{"compound": "orthorhombic lanthanum orthotantalate", "system": "Rh substitutional on Ta (RhTa), 1 in every 4 substituted", "method": "DFT-PBEsol", "unit cell dimension a [angstrom]": 3.906, "lattice parameter b [angstrom]": 14.54, "c lattice constant [angstrom]": 5.554, "doped-site bond distance d_avg, averaged over the 6 nearest neighbours [angstrom]": 1.957, "relative change in volume per atom [%]": -2.661}
{"compound": "CsCd₄Bi₃", "space_group": "#123", "method": "DFT (r2SCAN)", "lowest optical phonon frequency at Γ (imaginary shown as negative) [cm⁻¹]": -32.58}
{"compound": "LuHSe", "space_group": "#187", "method": "DFT (r2SCAN)", "E_hull [meV per atom]": 0.0, "cohesive energy [eV/atom]": 4.62, "density ρ [g/cm³]": 9.12}
{"compound": "LuNiSn", "space_group": "Pnma", "method": "DFT (r2SCAN)", "unscreened free-electron (Drude) plasma energy [eV]": 3.87, "lowest of the three principal unscreened plasma energies [eV]": 3.46, "energy of the lowest-lying plasmon [eV]": 15.11, "solar absorptance αs (opaque) [%]": 49, "T_lum (film thickness 10 nm) [%]": 32, "width of the hyperbolic region [eV]": 0.00}
{"compound": "Be₄(P₂S₆)₃", "space_group": "#12", "method": "r2SCAN+rVV10", "E_hull [meV per atom]": 7, "cohesive energy [eV/atom]": 3.79, "density ρ [g/cm³]": 2.30}
{"compound": "h-boron nitride", "space_group": "#194", "system": "Si substitutional on N (SiN)", "method": "hybrid DFT (HSE06)", "ZPL energy for electron capture by the 0 charge state [eV]": 2.59, "relaxation energy E_rel (electron capture, initial charge 0) [eV]": 0.65, "vertical emission energy for radiative electron capture by the 0 state [eV]": 1.94, "emission linewidth at room temperature for electron capture by the 0 charge state [eV]": 0.61}
{"compound": "CdMgSTe", "space_group": "#25", "method": "PET-OMAD-S (machine-learned potential)", "lowest optical phonon frequency at Γ (imaginary shown as negative) [cm⁻¹]": 49.77}
{"compound": "KNa₃U₂Se₆", "space_group": "#12", "method": "r2SCAN+rVV10", "volume per atom [Å3/atom]": 27.1}